r²SCAN+U run on CsLi2UBr6 (C2/c) finished: electric field gradient Vzz at Cs = -6.72 ×10²¹ V/m², EFG asymmetry (Cs) = 0.63, absolute value of the nuclear quadrupole coupling constant of cesium = 0.557 MHz, Cs NQR frequency ν_NQR (highest line) = 0.114 MHz, electric field gradient Vzz at Li = 0.028 ×10²¹ V/m², EFG asymmetry (Li) = 0.26
DFT (r2SCAN) run on V3Rh3Pd2 (Pmmm) finished: electric field gradient Vzz at Pd = -2.92 ×10²¹ V/m², EFG asymmetry (Pd) = 0.84, absolute value of the nuclear quadrupole coupling constant of palladium = 46.6 MHz, Pd NQR frequency ν_NQR (highest line) = 12.6 MHz
DFT (r2SCAN) run on Y2AuB2 (Cmmm) finished: electric field gradient Vzz at Y = 6.12 ×10²¹ V/m², EFG asymmetry (Y) = 0.13, EFG asymmetry (B) = 0.09
DFT (r2SCAN) run on NaPTeO5 (P-1) finished: electric field gradient Vzz at Na = -0.77 ×10²¹ V/m², EFG asymmetry (Na) = 0.45, absolute value of the nuclear quadrupole coupling constant of sodium = 1.94 MHz, Na NQR frequency ν_NQR (highest line) = 1.00 MHz, electric field gradient Vzz at P = -3.53 ×10²¹ V/m², EFG asymmetry (P) = 0.12
DFT (r2SCAN) run on LaAg3 (Pmmn) finished: electric field gradient Vzz at La = -2.67 ×10²¹ V/m², EFG asymmetry (La) = 0.20, absolute value of the nuclear quadrupole coupling constant of lanthanum = 13.3 MHz, La NQR frequency ν_NQR (highest line) = 2.83 MHz
DFT (r2SCAN) run on Ag4Zn2F9 (C2/c) finished: electric field gradient Vzz at Zn = -1.19 ×10²¹ V/m², EFG asymmetry (Zn) = 0.96, absolute value of the nuclear quadrupole coupling constant of zinc = 3.50 MHz, Zn NQR frequency ν_NQR (highest line) = 0.931 MHz
DFT (r2SCAN) run on Sc4Mg3Hf (P4/mmm) finished: electric field gradient Vzz at Hf = 9.57 ×10²¹ V/m², EFG asymmetry (Hf) = 0.00, absolute value of the nuclear quadrupole coupling constant of hafnium = 780 MHz, Hf NQR frequency ν_NQR (highest line) = 167 MHz
r²SCAN+rVV10 run on Rb4PdSbCl12 (P4/mmm) finished: electric field gradient Vzz at Rb = -0.53 ×10²¹ V/m², EFG asymmetry (Rb) = 0.73, absolute value of the nuclear quadrupole coupling constant of rubidium = 1.72 MHz, Rb NQR frequency ν_NQR (highest line) = 0.932 MHz, electric field gradient Vzz at Sb = 1.08 ×10²¹ V/m², EFG asymmetry (Sb) = 0.00
DFT (r2SCAN) run on BaNb7O9 (P4/mmm) finished: electric field gradient Vzz at Ba = 1.31 ×10²¹ V/m², EFG asymmetry (Ba) = 0.00, absolute value of the nuclear quadrupole coupling constant of barium = 7.45 MHz, Ba NQR frequency ν_NQR (highest line) = 3.72 MHz
r²SCAN+rVV10 run on Cs2RaBr4 (I-42d) finished: electric field gradient Vzz at Br = 5.64 ×10²¹ V/m², EFG asymmetry (Br) = 0.53, absolute value of the nuclear quadrupole coupling constant of bromine = 42.1 MHz, Br NQR frequency ν_NQR (highest line) = 22.0 MHz
DFT (r2SCAN) run on MgPdTeO6 (P-31c) finished: electric field gradient Vzz at O = -14.5 ×10²¹ V/m², EFG asymmetry (O) = 0.38, absolute value of the nuclear quadrupole coupling constant of oxygen = 8.99 MHz, O NQR frequency ν_NQR (highest line) = 2.62 MHz
DFT (r2SCAN) run on La2NiPt6B (R-3m) finished: electric field gradient Vzz at La = 2.90 ×10²¹ V/m², EFG asymmetry (La) = 0.00, absolute value of the nuclear quadrupole coupling constant of lanthanum = 14.4 MHz, La NQR frequency ν_NQR (highest line) = 3.09 MHz, electric field gradient Vzz at Ni = -3.31 ×10²¹ V/m², EFG asymmetry (Ni) = 0.00